## MnP-type NiSi (Pnma, orthorhombic), isolated Bi solute atom
r2SCAN results
heat of solution of Bi: 2.61 eV
heat of solution of Bi at saturation: 2.61 eV
change of volume by one atom of Bi: 14.0 Å³